Simulation summary

crystal, space group, system, theory, remark, result
RbPaSe2S, P4/mmm, -, DFT-HSE06, -, calculated band gap 1.59 eV
glassy Zn₀.₅₉Ga₀.₂₇In₀.₁₄O₁.₂₀₅, -, -, r2SCAN+rVV10, a learned potential made the glass, density 5.678 g cm⁻³; Young modulus 94.689 GPa; average cation coordination number 4.420; mean bond length ⟨d⟩ 1.982 angstrom; energy of formation ΔEf -1.717 eV per atom
monoclinic vanadium trioxide, C2/c, -, a test of r2SCAN+U's magnetic order (no splitting calculated), not an altermagnet, HSE06 mean altermagnetic band splitting 0.000 eV
YSc3Al4, Pmma, -, DFT-r2SCAN, -, bulk modulus B0 76 GPa
monoclinic Ge1 Ir1 Te1, P2₁/c, -, DFT-r2SCAN, -, shear modulus μ 88.3 GPa; Young modulus 217 GPa; Poisson ratio 0.23; density 10.7 g cm⁻³; bulk modulus 133 GPa; universal elastic anisotropy index 0.38
tetragonal Co3 Fe8 Mn1 Pd4, P4mm, -, MACE-MPA-0 (machine-learned potential), -, arithmetic mean of the Voigt and Reuss shear moduli 60.49 GPa; Hill-averaged Young's modulus 160.4 GPa; elastic modulus C11 234.9 GPa; elastic modulus C12 70.96 GPa; elastic modulus C13 146.8 GPa; elastic modulus C33 188.6 GPa
tetragonal Sb2 Zn1 Zr5, I4/mcm, -, DFT-r2SCAN, -, reflectance (λ = 450 nm) 40 %; reflectance (λ = 550 nm) 43 %; reflectance (λ = 633 nm) 53 %; reflectance (λ = 650 nm) 55 %
glassy Te₅₂As₃₆Ge₁₂, -, -, r2SCAN+D3, a learned potential made the glass, per-atom formation energy 0.098 eV per atom
orthorhombic tin monotelluride, Pnma, -, HSE06 + spin-orbit coupling, -, thermoelectric power of the undoped crystal at 600 K -103 μV K⁻¹; thermoelectric power of the undoped crystal at 900 K -98 μV K⁻¹
trigonal Br2 Ca2 Se1, P-3m1, -, r2SCAN+rVV10, -, energy above hull (E_hull) 2 meV per atom; E_coh 4.33 eV per atom; density 3.59 g cm⁻³
YVO4, Cmcm, -, DFT-r2SCAN, -, stiffness coefficient c44 42.4 GPa; stiffness coefficient c55 58.5 GPa; stiffness coefficient c66 18.9 GPa
InGa6As7, I-4m2, "neutral As vacancy (site 2 of 4), 28-atom cell, from the pure elements", DFT-r2SCAN, -, formation enthalpy 3.43 eV
α-V₃S (110)/rock-salt MgO (100), -, -, r2SCAN+rVV10, this method failed a lab check: work of separation, ideal work of separation (W_sep) 0.861 J m-2
triclinic C₁₀H₁₄Cl₂N₈O₃, P-1, -, r2SCAN+rVV10, -, shortest H–N bond length 1.02 angstrom; shortest C–H bond length 1.08 angstrom; shortest C–O bond length 1.23 angstrom; shortest C–N bond length 1.31 angstrom; shortest C–Cl bond length 1.71 angstrom
monoclinic P2 Pt8 Sr1, C2/m, -, DFT-r2SCAN, -, "perceptual lightness L* 79; CIELAB a* (+ red, − green) 1; CIE 1976 b* coordinate 3; metric chroma C*ab 4"
tetragonal In8 Pd1 Sc2, P4/mmm, -, DFT-r2SCAN, -, imaginary part of the interband dielectric function at 0.5 eV 54; imaginary part of the interband dielectric function at 0.75 eV 51; imaginary part of the interband dielectric function at 1 eV 45; imaginary part of the interband dielectric function at 1.25 eV 38; imaginary part of the interband dielectric function at 1.5 eV 34; imaginary part of the interband dielectric function at 2 eV 28
monoclinic Cu11 La1 Ni1, C2/m, -, DFT-r2SCAN, -, real part of the relative permittivity at 633 nm -10; dielectric loss factor ε″ at 633 nm wavelength 18
Cs3Ca2CuCl9, C2/m, -, r2SCAN+rVV10, -, calculated minimum direct energy gap 0.64 eV
YScAu2O6, P2/m, -, DFT-r2SCAN, -, lowest optical phonon frequency at Γ (imaginary shown as negative) 53.76 cm-1
MgHfGa2, P4/mmm, -, vdW-DF-C09, -, lowest optical phonon frequency at Γ (imaginary shown as negative) 115.0 cm-1
ScTiSn, P4/nmm, -, DFT-r2SCAN, -, d ln M/d ln V 0.82; bulk modulus 86.8 GPa
orthorhombic sodium tetrahydroxocuprate, Pna2₁, -, r2SCAN+U, -, average spin moment ms per Cu site including the moments it induces 1 μB
tetragonal distrontium rhodate, I4₁/acd, isolated In solute atom, DFT-r2SCAN, it replaces Rh; with a chemical potential of -1.2 eV for the replaced atom, solution energy E_sol (elemental solute reference) -2.51 eV
Sr3Te2S, I4/mmm, I on Te's site, r2SCAN+rVV10 with HSE06 band edges, further charges may be stable, transition level ε(1+/0) measured from the VBM 2.48 eV; transition level ε(1+/0) measured down from the CBM 0.03 eV